Within r2SCAN, Zr2FeAu (space group P4/mmm, no. 123) is found to have a Zr 4d orbital occupancy per atom of 3.1, a zirconium 4d band centre (filled states only, Fermi level at zero) of -2.23 eV, a Fe 3d orbital occupancy per atom of 6.8, an iron 3d band centre (filled states only, Fermi level at zero) of -2.02 eV, an Au 5d orbital occupancy per atom of 9.5 and a gold 5d band centre (filled states only, Fermi level at zero) of -5.32 eV.
MgTi2VO6 (space group R3) was studied in r2SCAN+U, where its in-plane (ab) electron effective mass equals 3.6 m_e and its electron m* (∥ c) equals 8.3 m_e.
Within vdW-DF3-opt1, Sr2Ag2Bi2Se3S3 (space group Pm, no. 6) (m/n superlattice, m = 1, n = 1) (remark: doubtful: it includes the strain energy of another functional's geometry) is found to have an enthalpy of formation of -0.93 eV/atom.
Within r2SCAN, Sr2PtRhO6 (space group C2/m, no. 12) is found to have an antiferromagnetic-to-paramagnetic transition temperature of 25 K, a mean-field transition temperature TMF of 45 K, a Curie–Weiss temperature of -22 K, a width of the magnon spectrum of 29 meV and a maximum spin-wave velocity of 16 km/s.